tetragonal GdNi₂B₂C (gadolinium nickel borocarbide) in I4/mmm, no. 139 was studied in DFT-HSE06, where its unit cell volume (12 atoms) equals 129.8 Å³ and its volume per atom equals 10.82 Å³.
Within DFT-r2SCAN, tetragonal Mg₂Ir₃PtSi₄ (magnesium iridium platinum silicide) in P4̄m2, no. 115 is found to have a unit cell volume (Z = 1) of 158.0 Å³ and a volume per atom of 15.80 Å³.
Within DFT-PBE, trigonal intermetallic ScAl₂Ru₃ in P3̄m1, no. 164 is found to have a unit cell volume of 87.37 Å³ and a number of formula units Z of 1.
Within DFT-PBEsol, tetragonal BaAgSi₆ (barium silver silicide) in P4/mmm, no. 123 is found to have a unit cell volume of 152.6 Å³ and a number of atoms in the cell of 8.
Within r2SCAN+D3(BJ), cubic TaS₂ (tantalum disulphide) in Pa3̄, no. 205 is found to have a unit cell volume (Z = 4) of 219.9 Å³.
Within PET-OMAD-S (machine-learned potential), rhombohedral Ba₄As₂HBr in R3̄m, no. 166 is found to have a unit cell volume (hexagonal axes, Z = 3) of 823.6 Å³.
Within PET-MAD-S 1.6 (machine-learned potential), MgScPtAu in F-43m is found to have a unit cell volume of 281.8 Å³, a number of formula units Z of 4 and a volume per atom of 17.62 Å³.
orthorhombic CsCuSe (cesium copper selenide) in Cmce, no. 64 was studied in r2SCAN+rVV10, where its unit cell volume (Z = 8) equals 703.0 Å³.
Within DFT-r2SCAN, antifluorite sodium monoxide is found to have a unit cell volume of 166.1 Å³, a number of formula units Z of 4 and a volume per atom of 13.84 Å³.
trigonal MgTlO₆Cl in P312, no. 149 was studied in SevenNet-0 (machine-learned potential), where its unit cell volume equals 107.9 Å³, its number of atoms in the cell equals 9 and its volume per atom equals 11.99 Å³.
Within DFT-PBEsol, rock-salt stannous telluride is found to have a unit cell volume of 249.1 Å³, a number of formula units Z of 4 and a volume per atom of 31.13 Å³.
Within rev-vdW-DF2, ordered Hf₀.₅Zr₀.₅O₂ in I4̄2m, no. 121 is found to have a unit cell volume (48 atoms) of 533.0 Å³.
Magnéli phase V₅O₉ in P1̄, no. 2 was studied in r2SCANh, where its unit cell volume equals 281.7 Å³ and its number of formula units Z equals 2.
Within DFT-r2SCAN, hexagonal Mo₃N₄ (molybdenum nitride) in P6₃/m, no. 176 is found to have a unit cell volume of 167.7 Å³ and a number of formula units Z of 2.
orthorhombic intermetallic Ti₂TaNi₆Pt₃ in Pmm2, no. 25 was studied in DFT (LDA), where its unit cell volume equals 149.4 Å³, its number of formula units Z equals 1 and its volume per atom equals 12.45 Å³.
Within DFT-r2SCAN, Nb2P5 in C2/m is found to have a unit cell volume (28 atoms) of 449.7 Å³ and a volume per atom of 16.06 Å³.